Calculated properties

Within PBEsol+DMFT, the (001) facet of Y$_{2}$FeC$_{2}$ (C2/m) (slab thickness = 11.3 Å) is found to have a coefficient of the T-linear term in the electronic heat capacity of 26.495 mJ/(mol K²).

Within PBEsol+DMFT, Zr$_{2}$MoB$_{6}$ (P6/mmm) is found to have a coefficient of the T-linear term in the electronic heat capacity of 12.348 mJ/(mol K²).

Within PBEsol+DMFT, Ti$_{3}$In$_{2}$ (R$\bar{3}$m) is found to have a coefficient of the T-linear term in the electronic heat capacity of 22.215 mJ/(mol K²).

Within r2SCAN meta-GGA, Y$_{2}$MgPd$_{4}$Ga$_{3}$ (P$\bar{4}$m2) is found to have a ΔE$_{hull}$ of 48 meV atom⁻¹, a cohesive energy of the solid of 4.29 eV per atom, a density of states at the Fermi level of 0.51 per eV per atom, an unenhanced Sommerfeld coefficient γ of 12.1 mJ/(mol K²) and a volumetric mass density of 7.48 g/cm3.